Computed values

At the r2SCAN level, TiMoIr6 (space group P4/mmm) shows an unscreened Drude ħω_p of 5.36 eV, an unscreened plasma energy (minimum over polarisation directions) of 5.28 eV, a solar absorptance αs (opaque) of 34 %, a light transmittance τv of a 10 nm layer of 8 %, a spectral width of the hyperbolic regime of 0.00 eV and a ⟨ε2^inter⟩ (800–2500 nm) of 45. According to r2SCAN, Sr2Pd3CuGa4 (space group P-4m2) has an unscreened Drude ħω_p of 5.15 eV, an unscreened plasma energy (minimum over polarisation directions) of 4.03 eV, a lowest bulk plasmon energy of 11.72 eV, a plasmonic quality factor −ε1/ε2 at 633 nm of 1.2, a solar absorptance αs (opaque) of 27 % and a light transmittance τv of a 10 nm layer of 37 %. According to r2SCAN, ScHfSnC (space group P-3m1) has an unscreened Drude ħω_p of 4.19 eV, an unscreened plasma energy (minimum over polarisation directions) of 1.95 eV, a lowest bulk plasmon energy of 15.81 eV, a solar absorptance αs (opaque) of 47 %, a light transmittance τv of a 10 nm layer of 26 % and a spectral width of the hyperbolic regime of 0.00 eV. According to r²SCAN+rVV10, La6BiP2Te3 (space group C2/m) has an unscreened Drude ħω_p of 2.38 eV, an unscreened plasma energy (minimum over polarisation directions) of 1.99 eV, a lowest bulk plasmon energy of 1.34 eV, a width of the transparency window above the plasmon of 0.00 eV, a solar absorptance αs (opaque) of 64 % and a light transmittance τv of a 10 nm layer of 58 %.